Simulation summary

We ran r²SCAN+U on NiPO4 (space group Pnma) (at 600 K) and found that its lattice thermal conductivity along the a axis within a single 100 nm grain is 2.7 W/(m K), its b-axis κ$_{ph}$ within one 100 nm crystallite is 3.0 W/(m K) and its lattice thermal conductivity κ$_L$ of an individual 100 nm crystallite along the c axis is 2.9 W/(m K).
We ran HSE06 on HfSi5N8 (space group Pnma) and found that its mean atomic volume is 11.1 Å3/atom.
When Mn$_3$Pt (space group Pm$\bar{3}$m) is calculated with LDA (remark: not the ground state), the magnetic moment per atom is 0.21 Bohr magnetons per atom.
We ran SevenNet-0 (machine-learned potential) on Y2MoO2 (space group I4/mmm) and found that its mean atomic volume is 20.0 Å3/atom.
When a substitutional Mn impurity at the Cu site in Ag$_3$Cu$_3$P$_2$S$_8$ (space group P1) (1a site (0.49, 0.86, 0.75), most favorable growth conditions for the defect) is calculated with r²SCAN with HSE06 band edges, the formation energy at the VBM for charge state -1 is 3.59 eV, the formation energy at the VBM for charge state -2 is 5.65 eV and the formation energy at the VBM for charge state -3 is 8.80 eV.
When LaPdGeSi (space group Cmcm) is calculated with r2SCAN, the EFG V$_{zz}$ (Si) is -4.10 ×10²¹ V/m² and the Si-site field-gradient asymmetry parameter is 0.18.
When a (001)-oriented surface of Ba$_3$Ru$_2$O$_7$ (space group I4/mmm) (O termination above Ba) is calculated with r2SCAN, the μ$_{loc}$ (topmost Ru atoms) is 1.15 μB.
We ran r²SCAN+rVV10 on CaAu$_2$SiTe$_4$ (space group I222) and found that its mean Bader charge on calcium atoms is 1.51 e, its mean Bader charge on gold atoms is -0.24 e, its mean Bader charge on silicon atoms is 0.79 e and its mean Bader charge on tellurium atoms is -0.46 e.